MS0 run on tetragonal CaCo2Ga2 in I4/mmm finished: cell volume = 161.9 Å³, number of formula units Z = 2
HSE06+D3 run on monoclinic Hf3S3Se2Te in Cm finished: unit-cell volume (18 atoms) = 455.2 Å³
HSE06 run on La6UO12 in R-3 finished: volume of the conventional unit cell (hexagonal axes, Z = 3) = 942.2 Å³
PBEsol run on cubic YHg in Pm-3m finished: conventional cell volume = 49.26 Å³, number of formula units Z = 1
r2SCAN run on ZrCuZn11 in C2/m finished: unit-cell volume (26 atoms) = 372.3 Å³, volume per atom = 14.32 Å³
r2SCAN run on orthorhombic FeCo2Ni3P3 in Amm2 finished: unit cell volume = 191.9 Å³, number of formula units Z = 2
PBEsol run on triclinic ordered Ba0.5Sr0.5Ga2O4 in P1 finished: cell volume = 209.6 Å³, number of atoms in the cell = 14
LDA run on orthorhombic ordered Zr0.5Ti0.5Si in Pmn21 finished: unit-cell volume = 124.4 Å³, number of atoms in the cell = 8, volume per atom = 15.55 Å³
r2SCAN+rVV10 run on C22H28Cl6O9 in R3m finished: volume of the unit cell (hexagonal axes, Z = 3) = 1973 Å³
rVV10 run on hexagonal YCuGe in P-6m2 finished: volume of the conventional unit cell (Z = 1) = 58.88 Å³
r2SCAN+rVV10 run on tetragonal Cs2PuCl4 in I4/mmm finished: cell volume = 524.2 Å³, number of formula units Z = 2, volume per atom = 37.44 Å³
r2SCAN run on cubic NaAu2 in Fd-3m finished: cell volume V (24 atoms) = 483.1 Å³
r2SCAN+U run on triclinic Cr3Ti3Nb2O16 in P1 finished: unit cell volume (24 atoms) = 277.7 Å³
PBE run on orthorhombic TaPt2 in Cmcm finished: volume of the unit cell (12 atoms) = 197.0 Å³
PET-OMAD-S (machine-learned potential) run on hexagonal CsMgBr3 in P63/mmc finished: unit cell volume = 319.2 Å³, number of formula units Z = 2
PET-OMAD-S (machine-learned potential) run on NbP in I41md finished: cell volume V = 124.6 Å³, number of atoms in the cell = 8
r2SCAN run on tetragonal Y2MnPt3Ge4 in P-4m2 finished: cell volume = 182.8 Å³, number of formula units Z = 1, volume per atom = 18.28 Å³
PBE run on hexagonal TiWN2 in P-6m2 finished: unit cell volume (4 atoms) = 40.12 Å³
r2SCAN+D3(BJ) run on monoclinic Bi4SeS3Te2 in Pm finished: unit-cell volume = 293.9 Å³, number of formula units Z = 1, volume per atom = 29.39 Å³
r2SCAN run on tetragonal Mn2O(SO4) in I41/amd finished: volume of the unit cell = 389.8 Å³, number of atoms in the cell = 32
MACE-MPA-0 (a learned potential that was trained on PBE), at its own relaxed structure and not DFT's run on B2 HfCo finished: cell volume = 31.18 Å³, number of atoms in the cell = 2
r2SCAN run on trigonal Ba3Sr2BiCuTi5O18 in P3m1 finished: conventional cell volume (Z = 1) = 377.7 Å³
PBEsol run on cubic Tl2SnBr6 in Fm-3m finished: unit-cell volume = 1110 Å³, number of atoms in the cell = 36
PBEsol run on rhombohedral NaClF6 in R-3m finished: conventional cell volume (hexagonal axes) = 341.6 Å³, number of atoms in the cell = 24
HSE06 run on B11 TiAg finished: unit cell volume = 69.16 Å³, number of formula units Z = 2, volume per atom = 17.29 Å³
r2SCAN run on orthorhombic Sc2Mn4Si5 in Ibam finished: cell volume (Z = 4) = 611.2 Å³
PBEsol run on tetragonal Cs4GaI5 in I4 finished: cell volume = 1028 Å³, number of formula units Z = 2
r2SCAN+D3 run on monoclinic PbCu2O2 in C2/c finished: unit-cell volume (20 atoms) = 292.6 Å³, volume per atom = 14.63 Å³
PET-OMAD-S (machine-learned potential) run on tetragonal Zr3Pd4Bi4 in I-42m finished: unit cell volume = 523.4 Å³, number of atoms in the cell = 22
EAM (force field) run on face-centered cubic Au finished: unit cell volume (4 atoms) = 67.92 Å³
SevenNet-l3i5+D3(BJ) (machine-learned potential) run on monoclinic K2Na2SnO4 in C2/m finished: volume of the conventional unit cell (18 atoms) = 288.1 Å³
LDA run on cubic Sc3MgC in Pm-3m finished: volume of the unit cell (5 atoms) = 92.35 Å³